Computed values

Compound	Symmetry	Theory	Result
hexagonal scandium germanide Sc5Ge3	P63/mcm	r2SCAN	first-neighbor distance r(Sc–Ge) 2.72 angstrom
triclinic C2H12FeN10O6	P-1	r2SCAN+rVV10	first-neighbor distance r(O–H) 0.99 angstrom; N–N nearest-neighbor distance 1.30 angstrom; first-neighbor distance r(C–N) 1.34 angstrom; first-neighbor distance r(Fe–O) 2.03 angstrom
La7Zn3	C2/m	r2SCAN	first-neighbor distance r(La–Zn) 3.09 angstrom
orthorhombic Ag2In8Ga3 intermetallic	Cmmm	r2SCAN	first-neighbor distance r(Ag–In) 2.84 angstrom; first-neighbor distance r(In–Ga) 2.95 angstrom
monoclinic potassium actinium neptunium sulfide K2AcNpS4	P2/m	r2SCAN+rVV10	first-neighbor distance r(Np–S) 2.85 angstrom; first-neighbor distance r(Ac–S) 2.97 angstrom; first-neighbor distance r(K–S) 3.19 angstrom
rhombohedral IrPtCu2 intermetallic	R-3m	r2SCAN	first-neighbor distance r(Ir–Cu) 2.62 angstrom; first-neighbor distance r(Pt–Cu) 2.65 angstrom
triclinic ordered Ga0.5Al1.5O3	P-1	r2SCAN	first-neighbor distance r(Al–O) 1.75 angstrom; first-neighbor distance r(Ga–O) 1.82 angstrom
Rb2LiSn4	P-1	r2SCAN	first-neighbor distance r(Li–Sn) 2.90 angstrom; first-neighbor distance r(Rb–Sn) 3.58 angstrom
monoclinic nickel cobalt selenide Ni2CoSe4	Cm	r2SCAN	first-neighbor distance r(Co–Se) 2.35 angstrom; first-neighbor distance r(Ni–Se) 2.38 angstrom
SrMgO2	Pnma	r2SCAN	first-neighbor distance r(Mg–O) 1.96 angstrom; first-neighbor distance r(Sr–O) 2.58 angstrom
monoclinic aluminium orthophosphate	P21	r2SCAN	first-neighbor distance r(P–O) 1.52 angstrom; first-neighbor distance r(Al–O) 1.72 angstrom
tetragonal Sc3HfNi4 intermetallic	I4/mmm	r2SCAN	first-neighbor distance r(Hf–Ni) 2.70 angstrom; first-neighbor distance r(Sc–Ni) 2.70 angstrom
Hf2TiGa2	P4/mbm	r2SCAN	Ga–Ga nearest-neighbor distance 2.48 angstrom; first-neighbor distance r(Hf–Ga) 2.71 angstrom; first-neighbor distance r(Ti–Ga) 2.77 angstrom
triclinic Rb7GdFe6O2(PO4)8	P-1	r2SCAN+U	first-neighbor distance r(P–O) 1.52 angstrom; first-neighbor distance r(Fe–O) 1.89 angstrom; first-neighbor distance r(Gd–O) 2.26 angstrom; first-neighbor distance r(Rb–O) 2.78 angstrom
tetragonal calcium lanthanum aluminum oxide CaLa2AlO	P4/mmm	r2SCAN	first-neighbor distance r(Ca–O) 2.40 angstrom; first-neighbor distance r(La–O) 2.53 angstrom; first-neighbor distance r(La–Al) 3.49 angstrom
monoclinic Co2P5O16	P2/c	r2SCAN+U	first-neighbor distance r(P–O) 1.49 angstrom; first-neighbor distance r(Co–O) 1.87 angstrom
hexagonal Y5MgIn3 intermetallic	P63/mcm	r2SCAN	first-neighbor distance r(Y–In) 3.11 angstrom; first-neighbor distance r(Y–Mg) 3.25 angstrom; Y–Y nearest-neighbor distance 3.32 angstrom
monoclinic barium rhenium fluoride Ba2ReF8	C2/m	r2SCAN	first-neighbor distance r(Re–F) 1.94 angstrom; first-neighbor distance r(Ba–F) 2.56 angstrom
cubic Rb2LiSbCl6	Fm-3m	r2SCAN+rVV10	first-neighbor distance r(Li–Cl) 2.51 angstrom; first-neighbor distance r(Sb–Cl) 2.63 angstrom; first-neighbor distance r(Rb–Cl) 3.64 angstrom
Tb10B2Br15	P-1	r2SCAN+rVV10	first-neighbor distance r(Tb–B) 2.48 angstrom; first-neighbor distance r(Tb–Br) 2.83 angstrom
tetragonal Ta3Mo2Fe intermetallic	P4/mmm	r2SCAN	first-neighbor distance r(Ta–Fe) 2.71 angstrom; first-neighbor distance r(Ta–Mo) 2.75 angstrom
triclinic silver gold selenide Ag3AuSe3	P-1	r2SCAN	first-neighbor distance r(Au–Se) 2.44 angstrom; first-neighbor distance r(Ag–Se) 2.55 angstrom
La12MgSi5	Immm	r2SCAN	Si–Si nearest-neighbor distance 2.39 angstrom; first-neighbor distance r(La–Si) 3.05 angstrom; first-neighbor distance r(La–Mg) 3.56 angstrom
Y2ZnTiO6	R3	r2SCAN	first-neighbor distance r(Ti–O) 1.89 angstrom; first-neighbor distance r(Zn–O) 2.01 angstrom; first-neighbor distance r(Y–O) 2.21 angstrom
orthorhombic AuTe2Cl	Cmcm	r2SCAN+rVV10	first-neighbor distance r(Au–Te) 2.69 angstrom; first-neighbor distance r(Au–Cl) 3.00 angstrom
tetragonal V2Ni9Al intermetallic	P4/mmm	r2SCAN	first-neighbor distance r(V–Ni) 2.44 angstrom; Ni–Ni nearest-neighbor distance 2.48 angstrom; first-neighbor distance r(Ni–Al) 2.49 angstrom
BaCaF4	I41/amd	r2SCAN	first-neighbor distance r(Ca–F) 2.43 angstrom; first-neighbor distance r(Ba–F) 2.63 angstrom
trigonal Na2CoTe2F	P-3m1	r2SCAN	first-neighbor distance r(Na–F) 2.46 angstrom; first-neighbor distance r(Co–Te) 2.57 angstrom; first-neighbor distance r(Na–Te) 3.22 angstrom
tetragonal MgFeRh4Zn2 intermetallic	P4/mmm	r2SCAN	first-neighbor distance r(Fe–Rh) 2.57 angstrom; first-neighbor distance r(Rh–Zn) 2.57 angstrom; first-neighbor distance r(Mg–Rh) 2.63 angstrom
Rb2CeSc2Se6	C2/m	r2SCAN+rVV10	first-neighbor distance r(Sc–Se) 2.73 angstrom; first-neighbor distance r(Ce–Se) 2.84 angstrom; first-neighbor distance r(Rb–Se) 3.38 angstrom
CdAl2Te3Se	P1	r2SCAN+rVV10	first-neighbor distance r(Al–Se) 2.41 angstrom; first-neighbor distance r(Al–Te) 2.62 angstrom; first-neighbor distance r(Cd–Se) 2.69 angstrom
K2Pd2UTe4	C2/m	r2SCAN+rVV10	first-neighbor distance r(Pd–Te) 2.66 angstrom; first-neighbor distance r(U–Te) 3.03 angstrom; first-neighbor distance r(K–Te) 3.46 angstrom